La4Sr3BaN4Se4 in P1 | r2SCAN meta-GGA | cell volume V: 445.9 Å³ | number of formula units Z: 1
thortveitite-type In2Ge2O7 | r2SCAN+rVV10 | conventional cell volume (22 atoms): 283.8 Å³ | volume per atom: 12.90 Å³
Zn2Cd3Se3Te2 in Cm | MACE-MPA-0+D3(BJ) (machine-learned potential) | unit-cell volume: 571.8 Å³ | number of atoms in the cell: 20
RuZrO4 in P2_1/c | r2SCAN meta-GGA | unit cell volume: 267.1 Å³ | number of atoms in the cell: 24
SrRb2Cl4 in C2 | r2SCAN meta-GGA | volume of the conventional unit cell: 859.9 Å³ | number of formula units Z: 4 | volume per atom: 30.71 Å³
MgPr2O4 in Cmce | GGA-PBEsol | volume of the unit cell (28 atoms): 370.7 Å³
Ta5VRhSb in Pmm2 | r2SCAN meta-GGA | cell volume V (Z = 1): 138.0 Å³
ZnMgF4 in Cmmm | r2SCAN meta-GGA | cell volume V: 134.4 Å³ | number of formula units Z: 2